First-principles data

Formula  Space group  Functional  Result
V9O22  P21  r2SCAN+U  μ0M 0.031 T
Hf₂PdAl₃  P6₃/mmc, #194  r2SCAN  μ0M 0.15 T; degree of spin polarisation at the Fermi energy -13 %
BeMnPaO5  C2/c  r2SCAN+U  μ0M 0.53 T
Cr₃Rh₅  Amm2, #38  r2SCAN  μ0M 0.19 T; degree of spin polarisation at the Fermi energy 10 %
BiCu3Ni4O12  Im-3  r2SCAN+U  μ0M 0.25 T; degree of spin polarisation at the Fermi energy 100 %
CaBiCr₂O₈  I4̄m2, #119  r2SCAN  μ0M 0.070 T; degree of spin polarisation at the Fermi energy 100 %
FeNiPd6  P4/mmm  r2SCAN  μ0M 0.65 T; degree of spin polarisation at the Fermi energy -56 %
Sc2Co2Al  Cmmm  r2SCAN  μ0M 0.24 T; degree of spin polarisation at the Fermi energy -9 %
CuMnRuO6  P-31c  r2SCAN+U  μ0M 0.52 T; degree of spin polarisation at the Fermi energy 100 %
Cs2Cu3IrF12  R-3m  r2SCAN  μ0M 0.080 T
Fr₃RhF₇  P4/mbm, #127  r2SCAN  μ0M 0.049 T
Sr2NiRuO6  Fm-3m  r2SCAN+U  μ0M 0.39 T; degree of spin polarisation at the Fermi energy 100 %
Ba3Sr5Cu4Co4O24  Cm  r2SCAN+U  μ0M 0.030 T; degree of spin polarisation at the Fermi energy -44 %
Rb4CuZn3F12  I4/mmm  r2SCAN+U  μ0M 0.042 T
La₁₀Sn₃Sb₃  P6̄2m, #189  r2SCAN  μ0M 0.14 T; degree of spin polarisation at the Fermi energy -7 %
NiPd₂Pt₂  R3̄m, #166  r2SCAN  μ0M 0.38 T; degree of spin polarisation at the Fermi energy -43 %
Sr₃Fe₂NbO₉  P3̄m1, #164  r2SCAN+U  μ0M 0.57 T; degree of spin polarisation at the Fermi energy 100 %
magnesium thiochromite  P3̄m1, #164  r2SCAN+rVV10  μ0M 0.57 T
Ba₈Rh₃S  R3̄m, #166  r2SCAN+rVV10  μ0M 0.046 T; degree of spin polarisation at the Fermi energy -8 %
La6Co13In  I4/mcm  r2SCAN  μ0M 0.63 T; degree of spin polarisation at the Fermi energy -24 %
VCr₃  Cmcm, #63  r2SCAN  μ0M 0.12 T; degree of spin polarisation at the Fermi energy -58 %
Zr₂(PO₄)₃  Pbcn, #60  r2SCAN  μ0M 0.045 T; degree of spin polarisation at the Fermi energy -98 %
Cr3Nb(PO4)6  R3  r2SCAN+U  μ0M 0.13 T
Na₃MnSc₂S₆  C2/m, #12  r2SCAN  μ0M 0.20 T; degree of spin polarisation at the Fermi energy 100 %
Y₂MnAg  P4/mmm, #123  r2SCAN  μ0M 0.46 T; degree of spin polarisation at the Fermi energy -26 %
BiU₃O₄  P4/mmm, #123  r2SCAN+U  μ0M 0.58 T; degree of spin polarisation at the Fermi energy 78 %
Y₂Fe₂Al  P4/mbm, #127  r2SCAN  μ0M 0.45 T; degree of spin polarisation at the Fermi energy -15 %
NiV₂F₁₂  P1̄, #2  r2SCAN+U+rVV10  μ0M 0.13 T
Sr₆Ir₂In  Immm, #71  r2SCAN  μ0M 0.078 T; degree of spin polarisation at the Fermi energy -19 %
AmSn(PO4)2  C2/m  r2SCAN  μ0M 0.50 T
Cs₂Pu₃O₈(SeO₃)₂  P1̄, #2  r2SCAN+U  μ0M 0.17 T
BaSrCuAl  R3m, #160  r2SCAN+rVV10  μ0M 0.040 T; degree of spin polarisation at the Fermi energy 47 %